DFT results

rhombohedral YLu2B6 (yttrium lutetium boride) (space group R-3m, #166) was studied in PET-OMAD-S (machine-learned potential), where its α_V/3 (300 K) equals 7.916 ppm/°C, its thermodynamic Grüneisen parameter γ_th at 300 K equals 1.823, its constant-pressure heat capacity at 300 K equals 163.80 J/(mol K) and its entropy at 298.15 K equals 164.43 J/(mol K).

rhombohedral YbTiN2 (ytterbium titanium nitride) (space group R-3m, #166) was studied in PET-OMat, quasi-harmonic to first order, at constant pressure (on a structure that the potential relaxed and DFT didn't), where its heat capacity at constant pressure at 300 K by a learned potential equals 80.8 J/(mol K).

tetragonal Al3As2P (space group I-4m2, #119) was studied in PET-OMAD-S (machine-learned potential), where its min. optical phonon freq. at Γ (imag. as negative) equals 83.04 1/cm, its α_V/3 (300 K) equals 3.708 ppm/°C, its thermodynamic Grüneisen parameter γ_th at 300 K equals 0.490, its constant-pressure heat capacity at 300 K equals 130.50 J/(mol K) and its entropy at 298.15 K equals 156.54 J/(mol K).

LaNiHg2 (space group Cmcm) was studied in a learned potential, harmonic, at constant volume, on a structure that the potential relaxed and DFT didn't, where its lattice specific heat C_v at 298 K (harmonic phonons, ML potential) equals 97.6 J/(mol K).

4H-SZn (started as P63mc) was studied in PBEsol, where its entropy at 298.15 K equals 58.88 J/(mol K). Measurements on SZn (phase not stated) find a standard entropy of 57.7 J/(mol K) (298 K).

rhombohedral NaTiS2 (sodium titanium sulfide) (space group R-3m, #166) was studied in PBEsol, where its min. optical phonon freq. at Γ (imag. as negative) equals 151.5 1/cm, its α_V/3 (300 K) equals 16.59 ppm/°C, its basal-plane linear expansion coefficient α_⊥ at 300 K equals 17.48 ppm/°C, its CTE ∥ c at 300 K equals 14.82 ppm/°C, its thermodynamic Grüneisen parameter γ_th at 300 K equals 1.539 and its constant-pressure heat capacity at 300 K equals 94.20 J/(mol K).

Within PBEsol, tetragonal intermetallic Ti2RuAl (space group P4/mmm, #123) is found to have a min. optical phonon freq. at Γ (imag. as negative) of 173.9 1/cm, an α_V/3 (300 K) of 10.25 ppm/°C, a thermodynamic Grüneisen parameter γ_th at 300 K of 1.893, a constant-pressure heat capacity at 300 K of 94.80 J/(mol K) and an entropy at 298.15 K of 112.68 J/(mol K).

Within PET-OMAD-S (machine-learned potential), NaYS2 (space group R-3m) is found to have a min. optical phonon freq. at Γ (imag. as negative) of 125.5 1/cm, an α_V/3 (300 K) of 24.00 ppm/°C, a basal-plane linear expansion coefficient α_⊥ at 300 K of 10.02 ppm/°C, a CTE ∥ c at 300 K of 51.96 ppm/°C, a thermodynamic Grüneisen parameter γ_th at 300 K of 1.968 and a constant-pressure heat capacity at 300 K of 96.96 J/(mol K).

Within a learned potential, harmonic, on a structure that the potential relaxed and DFT didn't, monoclinic GeIr2SSe2 (space group P2_1, #4) (element: Ge) is found to have an upper edge divided by lower edge of the lowest-frequency gap in the phonon spectrum computed with a machine-learning force field (1 without a gap) of 1.07, a MLIP zero-point energy E_ZPE of 41.2 meV atom⁻¹, a S_vib (298 K, MLIP) of 159.6 J/(mol K), a Ge-projected average phonon frequency ⟨ω⟩ (ML potential) of 222 1/cm and a √⟨u²⟩ per Cartesian direction for Ge at T = 298 K (machine-learned force field) of 0.058 Å.

Na4P2O7 (space group P212121) was studied in PET-MAD, harmonic, on a structure that the potential relaxed and DFT didn't, where its upper edge divided by lower edge of the lowest-frequency gap in the phonon spectrum computed with a machine-learning force field (1 without a gap) equals 1.11, its MLIP zero-point energy E_ZPE equals 77.2 meV atom⁻¹ and its S_vib (298 K, MLIP) equals 268 J/(mol K). In experiments on Na4P2O7 (P212121), the standard entropy is 270 J/(mol K) (rhombic, 298 K).

Within PET-OMAD, quasi-harmonic to first order, at constant pressure, on a structure that the potential relaxed and DFT didn't, Pd5H4 (space group I4/m) is found to have a heat capacity at constant pressure at 300 K by a learned potential of 186.3 J/(mol K).

Within a learned potential, quasi-harmonic to first order, at constant pressure, on a structure that the potential relaxed and DFT didn't, cubic Y3Cu3Sb4 (yttrium copper antimonide) (space group I-43d, #220) is found to have a heat capacity at constant pressure at 300 K by a learned potential of 244 J/(mol K).